At the r2SCAN level, Sr2Ca5Sn3N2 [Cmmm] shows a L* of 67, a redness (a*) of -1, a colour coordinate b* of -1 and a C*_ab of 2. According to r²SCAN+rVV10, NaCa3Sb2H [Immm] has a DOS effective mass m_d* of the conduction band of 1.2 m₀, an electron effective density of states (Nc) at 300 K of 3.1e+19 cm⁻³, an energy offset of the second conduction band from the first of 0.12 eV, a hole eff. mass of 0.47 m₀, a hole DOS effective mass of 1.0 m₀ and an effective valence band density of states (300 K) of 2.6e+19 cm⁻³. At the PBEsol level, Fe3Co4Ga2 [P-3m1] shows a crystallographic density D_x of 8.933 g/cc, an average nearest-neighbour interatomic distance of 2.426 angstrom, a cell parameter a of 3.972 angstrom, a unit cell dimension c of 7.383 angstrom and an average distance from the Ga site to its 8 nearest neighbors of 2.449 angstrom. According to r²SCAN+rVV10, C8H24N2O4S [P4_2/nmc] has a B/G of 2.54, a longitudinal wave speed c_L of 4.68 km/s, a transverse speed of sound of 2.38 km/s, a v_m of 2.66 km/s, a Debye temperature θ_D of 404 K and a minimum lattice thermal conductivity κ_min of 1.4 W/mK.